DFT results

With DFT-r2SCAN, we obtain for AgTaO3 in C2/c a unit cell volume (Z = 4) of 290.0 Å³. With r2SCAN+D3(BJ), we obtain for Se in C222₁ (remark: doubtful: it relaxed to a cell whose proportions differ from the given one's by over 8%) a unit cell volume of 231.5 Å³ and a number of atoms in the cell of 8. Calculations on IrNi₅Zn₄ in P4/mmm with PET-OMat-S (machine-learned potential) yield a unit cell volume (10 atoms) of 121.6 Å³. Calculations on Fe₂Pd in P4/mmm with DFT-r2SCAN yield a unit cell volume (Z = 2) of 78.84 Å³ and a volume per atom of 13.14 Å³. Calculations on NaMnSb in P4/nmm with PET-OMat-S (machine-learned potential) (remark: not the ground state) yield a unit cell volume (Z = 2) of 153.8 Å³. With DFT (LDA), we obtain for Cu₄ZnCdO₈ in F4̄3m (remark: doubtful) a unit cell volume of 578.8 Å³ and a number of formula units Z of 4. With DFT-r2SCAN, we obtain for TiNbFe₄Sn₂ in P4/mmm a unit cell volume of 117.4 Å³, a number of formula units Z of 1 and a volume per atom of 14.68 Å³. Calculations on Sc₁₀CoRu in P1̄ with MACE-MPA-0 (machine-learned potential) yield a unit cell volume of 263.2 Å³, a number of formula units Z of 1 and a volume per atom of 21.94 Å³. Calculations on SnPtS4 in Imma with DFT-PBEsol yield a unit cell volume (24 atoms) of 526.1 Å³. With DFT-PBE, we obtain for Mn in Im3̄m a unit cell volume of 21.99 Å³ and a number of atoms in the cell of 2. With DFT-r2SCAN, we obtain for WRe₂Os₂ in R3̄m a unit cell volume (hexagonal axes, 15 atoms) of 219.9 Å³. Calculations on HfZrNb₂O₈ in P2/m with PET-OMat-S (machine-learned potential) yield a unit cell volume of 130.3 Å³, a number of formula units Z of 1 and a volume per atom of 10.86 Å³. Calculations on CsFeI₂Br in C2/m with DFT-PBEsol yield a unit cell volume of 794.0 Å³ and a number of atoms in the cell of 20. Calculations on 2H-GaP with PET-MAD-S 1.6 (machine-learned potential) yield a unit cell volume of 80.95 Å³ and a number of formula units Z of 2. Calculations on Hg₅S₃SeTe in Imm2 with PET-OMat-S+D3(BJ) (machine-learned potential) yield a unit cell volume (20 atoms) of 567.4 Å³. With PET-OMat-S (machine-learned potential), we obtain for CdB in R3̄m a unit cell volume (hexagonal axes) of 168.3 Å³ and a number of atoms in the cell of 12.